| Crystal | Space group | Theory | Result |
|---|---|---|---|
| gadolinium zinc oxide (Gd3ZnO) | Pm-3m, cubic | r²SCAN | mean Bader basin volume (Gd) 21.4 Å³; mean Bader basin volume (Zn) 33.1 Å³; mean Bader basin volume (O) 11.7 Å³ |
| strontium yttrium manganese oxide (SrYMn2O6) | Pmn21, orthorhombic | r2SCAN+U | mean Bader basin volume (Sr) 14.5 Å³; mean Bader basin volume (Y) 12.4 Å³; mean Bader basin volume (Mn) 7.1 Å³; mean Bader basin volume (O) 11.8 Å³ |
| intermetallic La6Rh2Ir | P21/c, monoclinic | r²SCAN | mean Bader basin volume (La) 30.2 Å³; mean Bader basin volume (Rh) 33.4 Å³; mean Bader basin volume (Ir) 32.1 Å³ |
| Rb8I3BrCl4 | R-3m | r2SCAN+rVV10 | mean Bader basin volume (Rb) 29.7 Å³; mean Bader basin volume (I) 60.6 Å³; mean Bader basin volume (Br) 50.7 Å³; mean Bader basin volume (Cl) 41.4 Å³ |
| SrCa3Mg4Si8O24 | P2, monoclinic | r²SCAN | mean Bader basin volume (Sr) 15.3 Å³; mean Bader basin volume (Ca) 11.7 Å³; mean Bader basin volume (Mg) 4.6 Å³; mean Bader basin volume (Si) 2.8 Å³; mean Bader basin volume (O) 14.7 Å³ |
| scandium indium oxide (Sc3InO) | Cm, monoclinic | r²SCAN | mean Bader basin volume (Sc) 14.3 Å³; mean Bader basin volume (In) 38.7 Å³; mean Bader basin volume (O) 12.7 Å³ |
| intermetallic Ba8PtGa2 | C2/m, monoclinic | r²SCAN | mean Bader basin volume (Ba) 38.1 Å³; mean Bader basin volume (Pt) 50.7 Å³; mean Bader basin volume (Ga) 52.1 Å³ |
| P2S3 | P21/c, monoclinic | r2SCAN+rVV10 | mean Bader basin volume (P) 17.9 Å³; mean Bader basin volume (S) 25.8 Å³ |
| AgGa2Sn2 | P4/mbm | r²SCAN | mean Bader basin volume (Ag) 21.6 Å³; mean Bader basin volume (Ga) 18.3 Å³; mean Bader basin volume (Sn) 25.4 Å³ |
| Cu2HfSi | Cmcm | r²SCAN | mean Bader basin volume (Cu) 13.7 Å³; mean Bader basin volume (Hf) 13.7 Å³; mean Bader basin volume (Si) 15.7 Å³ |
| rubidium iron bromide (RbFeBr3) | C2/c, monoclinic | r2SCAN+U+rVV10 | mean Bader basin volume (Rb) 29.2 Å³; mean Bader basin volume (Fe) 11.5 Å³; mean Bader basin volume (Br) 35.9 Å³ |
| francium palladium fluoride (FrPd2F5) | Imma, orthorhombic | r²SCAN | mean Bader basin volume (Fr) 38.4 Å³; mean Bader basin volume (Pd) 16.3 Å³; mean Bader basin volume (F) 14.1 Å³ |
| intermetallic Y4Ga12Sn | Im-3m, cubic | r²SCAN | mean Bader basin volume (Y) 16.5 Å³; mean Bader basin volume (Ga) 20.5 Å³; mean Bader basin volume (Sn) 25.6 Å³ |
| Zr5Ni4Al | P4/m | r²SCAN | mean Bader basin volume (Zr) 15.5 Å³; mean Bader basin volume (Ni) 18.9 Å³; mean Bader basin volume (Al) 17.2 Å³ |
| cobalt manganese oxide (Co3MnO8) | P63mc, hexagonal | r2SCAN+U | mean Bader basin volume (Co) 6.6 Å³; mean Bader basin volume (Mn) 6.8 Å³; mean Bader basin volume (O) 11.0 Å³ |
| C10H10LiNO3 | C2, monoclinic | r2SCAN+rVV10 | mean Bader basin volume (Li) 3.1 Å³; mean Bader basin volume (C) 9.3 Å³; mean Bader basin volume (O) 17.4 Å³; mean Bader basin volume (N) 13.1 Å³; mean Bader basin volume (H) 6.1 Å³ |
| Hf6ZnC4 | Cmcm | r²SCAN | mean Bader basin volume (Hf) 13.2 Å³; mean Bader basin volume (Zn) 22.6 Å³; mean Bader basin volume (C) 14.3 Å³ |
| intermetallic YMg2Pt2 | Cmc21, orthorhombic | r²SCAN | mean Bader basin volume (Y) 16.2 Å³; mean Bader basin volume (Mg) 6.2 Å³; mean Bader basin volume (Pt) 36.1 Å³ |
| radium zinc hydride (RaZnH4) | Pnma, orthorhombic | r²SCAN | mean Bader basin volume (Ra) 30.7 Å³; mean Bader basin volume (Zn) 16.4 Å³; mean Bader basin volume (H) 10.9 Å³ |
| intermetallic Li2PtAl | F-43m, cubic | r²SCAN | mean Bader basin volume (Li) 3.2 Å³; mean Bader basin volume (Pt) 37.9 Å³; mean Bader basin volume (Al) 9.9 Å³ |
| V2Se3S | Pm, monoclinic | r2SCAN+rVV10 | mean Bader basin volume (V) 9.4 Å³; mean Bader basin volume (Se) 25.4 Å³; mean Bader basin volume (S) 22.9 Å³ |
| Cs4MnAs2Cl12 | R-3m, rhombohedral | r2SCAN+U+rVV10 | mean Bader basin volume (Cs) 35.9 Å³; mean Bader basin volume (Mn) 11.0 Å³; mean Bader basin volume (As) 14.3 Å³; mean Bader basin volume (Cl) 30.3 Å³ |
| erbium molybdenum oxide (Er5Mo2O12) | C2, monoclinic | r2SCAN+U | mean Bader basin volume (Er) 12.8 Å³; mean Bader basin volume (Mo) 9.4 Å³; mean Bader basin volume (O) 13.4 Å³ |
| Hf2TiNi2Pd2As4 | Pm | r²SCAN | mean Bader basin volume (Hf) 13.4 Å³; mean Bader basin volume (Ti) 10.5 Å³; mean Bader basin volume (Ni) 12.9 Å³; mean Bader basin volume (Pd) 17.5 Å³; mean Bader basin volume (As) 20.3 Å³ |
| intermetallic NiPdCuSn | I-4m2, tetragonal | r²SCAN | mean Bader basin volume (Ni) 12.4 Å³; mean Bader basin volume (Pd) 16.5 Å³; mean Bader basin volume (Cu) 11.9 Å³; mean Bader basin volume (Sn) 15.9 Å³ |
| C6H12CaO12S2 | P-1, triclinic | r2SCAN+rVV10 | mean Bader basin volume (Ca) 11.8 Å³; mean Bader basin volume (H) 2.5 Å³; mean Bader basin volume (C) 10.4 Å³; mean Bader basin volume (O) 16.9 Å³; mean Bader basin volume (S) 5.0 Å³ |
| zirconium cobalt nitride (Zr2CoN) | Cmcm, orthorhombic | r²SCAN | mean Bader basin volume (Zr) 13.5 Å³; mean Bader basin volume (Co) 17.2 Å³; mean Bader basin volume (N) 13.3 Å³ |
| intermetallic SrIrIn3 | P21/m, monoclinic | r²SCAN | mean Bader basin volume (Sr) 21.0 Å³; mean Bader basin volume (Ir) 26.2 Å³; mean Bader basin volume (In) 25.8 Å³ |
| Y2ScZnO | P4/mmm | r²SCAN | mean Bader basin volume (Y) 17.6 Å³; mean Bader basin volume (Sc) 14.6 Å³; mean Bader basin volume (Zn) 35.0 Å³; mean Bader basin volume (O) 12.4 Å³ |
| Li2BaGeTeSe3 | Cm, monoclinic | r2SCAN+rVV10 | mean Bader basin volume (Li) 4.3 Å³; mean Bader basin volume (Ba) 27.6 Å³; mean Bader basin volume (Ge) 15.9 Å³; mean Bader basin volume (Te) 47.0 Å³; mean Bader basin volume (Se) 38.8 Å³ |
| CuC5N2H5I | P-1 | r2SCAN+rVV10 | mean Bader basin volume (Cu) 14.3 Å³; mean Bader basin volume (C) 9.1 Å³; mean Bader basin volume (N) 14.5 Å³; mean Bader basin volume (H) 6.2 Å³; mean Bader basin volume (I) 41.4 Å³ |
| intermetallic Mg3PdAg2 | P4/mmm, tetragonal | r²SCAN | mean Bader basin volume (Mg) 6.0 Å³; mean Bader basin volume (Pd) 28.0 Å³; mean Bader basin volume (Ag) 28.8 Å³ |